{"formula": "intermetallic Zr4Co3Rh", "sg": "#6", "xc": "DFT (r2SCAN)", "46 component of the elastic stiffness tensor in Voigt notation [GPa]": 2.0}
{"formula": "BiSbO3", "sg": "#58", "xc": "r2SCAN+rVV10", "44 component of the elastic stiffness tensor in Voigt notation [GPa]": 4.0, "55 component of the elastic stiffness tensor in Voigt notation [GPa]": 14.2, "66 component of the elastic stiffness tensor in Voigt notation [GPa]": 22.0}
{"formula": "intermetallic Sc4Ni2In5", "sg": "#10", "xc": "DFT (r2SCAN)", "11 component of the elastic stiffness tensor in Voigt notation [GPa]": 137, "12 component of the elastic stiffness tensor in Voigt notation [GPa]": 50.5, "13 component of the elastic stiffness tensor in Voigt notation [GPa]": 52.7, "22 component of the elastic stiffness tensor in Voigt notation [GPa]": 119, "23 component of the elastic stiffness tensor in Voigt notation [GPa]": 50.0, "33 component of the elastic stiffness tensor in Voigt notation [GPa]": 151}
{"formula": "intermetallic ScPdGa", "sg": "#62", "xc": "DFT (r2SCAN)", "11 component of the elastic stiffness tensor in Voigt notation [GPa]": 118, "12 component of the elastic stiffness tensor in Voigt notation [GPa]": 80.2, "13 component of the elastic stiffness tensor in Voigt notation [GPa]": 94.6, "22 component of the elastic stiffness tensor in Voigt notation [GPa]": 213, "23 component of the elastic stiffness tensor in Voigt notation [GPa]": 108, "33 component of the elastic stiffness tensor in Voigt notation [GPa]": 200}